[r2SCAN and PBEsol+U] Ag2NiGeS4 in P1 (remark: signs depend on the cell's orientation): e11 coefficient = 0.00 C/m2, e12 coefficient = -0.07 C/m2, e13 coefficient = 0.04 C/m2, e14 coefficient = 0.34 C/m2, e15 coefficient = 0.05 C/m2, e16 coefficient = -0.15 C/m2
[r2SCAN+rVV10 and r2SCAN] potassium selenide KSe3 in C2 (remark: signs depend on the cell's orientation): e14 coefficient = 0.11 C/m2, e16 coefficient = -0.04 C/m2, e21 coefficient = -0.14 C/m2, e22 coefficient = 0.29 C/m2, e23 coefficient = 0.36 C/m2, e25 coefficient = -0.05 C/m2
[DFT (r2SCAN)] BeSnAsP in Cc (remark: signs depend on the cell's orientation): e11 coefficient = -0.05 C/m2, e12 coefficient = -0.05 C/m2, e13 coefficient = -0.05 C/m2, e15 coefficient = -0.07 C/m2, e24 coefficient = 0.06 C/m2, e26 coefficient = 0.01 C/m2
[r2SCAN and PBEsol+U] Zn3MnSe4 in I-42m (remark: signs depend on the cell's orientation): e14 coefficient = 0.03 C/m2, e36 coefficient = 0.02 C/m2
[r2SCAN+rVV10 and r2SCAN] cadmium zinc telluride Cd4ZnTe5 in R3m (remark: signs depend on the cell's orientation): e15 coefficient = 0.04 C/m2, e22 coefficient = 0.03 C/m2, e31 coefficient = 0.05 C/m2, e33 coefficient = -0.07 C/m2
[r2SCAN and HSE06] gadolinium yttrium oxide Gd3Y13O24 in P1 (remark: signs depend on the cell's orientation): e21 coefficient = 0.01 C/m2, e22 coefficient = 0.02 C/m2, e23 coefficient = 0.01 C/m2, e24 coefficient = -0.01 C/m2, e25 coefficient = 0.00 C/m2, e26 coefficient = 0.00 C/m2
[DFT (r2SCAN)] Sm3AgSiS7 in P63 (remark: signs depend on the cell's orientation): e14 coefficient = 0.17 C/m2, e15 coefficient = 0.28 C/m2, e31 coefficient = 0.36 C/m2, e33 coefficient = -0.78 C/m2
[DFT (r2SCAN)] TiRuIrAl in F-43m (remark: signs depend on the cell's orientation): e14 coefficient = -0.47 C/m2
[DFT (r2SCAN)] MgAl2GeN4 in I-42m (remark: signs depend on the cell's orientation): e14 coefficient = -0.49 C/m2, e36 coefficient = -0.66 C/m2
[r2SCAN+U and HSE06] FeW3(PO4)6 in P1 (remark: signs depend on the cell's orientation): e31 coefficient = 0.12 C/m2, e32 coefficient = 0.12 C/m2, e33 coefficient = -0.02 C/m2, e34 coefficient = 0.07 C/m2, e35 coefficient = 0.00 C/m2, e36 coefficient = -0.02 C/m2
[DFT (r2SCAN)] orthorhombic LiGaSe2 (remark: signs depend on the cell's orientation): e15 coefficient = -0.10 C/m2, e24 coefficient = -0.05 C/m2, e31 coefficient = -0.08 C/m2, e32 coefficient = -0.11 C/m2, e33 coefficient = 0.11 C/m2
[DFT (r2SCAN)] Zn3Al2S6 in R3 (remark: signs depend on the cell's orientation): e11 coefficient = 0.02 C/m2, e14 coefficient = 0.03 C/m2, e15 coefficient = -0.13 C/m2, e22 coefficient = 0.00 C/m2, e31 coefficient = -0.13 C/m2, e33 coefficient = 0.14 C/m2
[r2SCAN+rVV10 and r2SCAN] hexagonal HgO (remark: signs depend on the cell's orientation): e11 coefficient = -0.02 C/m2, e14 coefficient = -0.02 C/m2
[r2SCAN+U and HSE06] MnCr2SnO6 in R3 (remark: signs depend on the cell's orientation): e11 coefficient = -0.18 C/m2, e14 coefficient = 0.08 C/m2, e15 coefficient = -0.16 C/m2, e22 coefficient = -0.22 C/m2, e31 coefficient = -0.08 C/m2, e33 coefficient = 0.88 C/m2
[DFT (r2SCAN)] AgPN2 in I-42d (remark: signs depend on the cell's orientation): e14 coefficient = 0.23 C/m2, e36 coefficient = 0.20 C/m2
[DFT (r2SCAN)] Cu2MgTiS4 in I-42m (remark: signs depend on the cell's orientation): e14 coefficient = -0.07 C/m2, e36 coefficient = -0.25 C/m2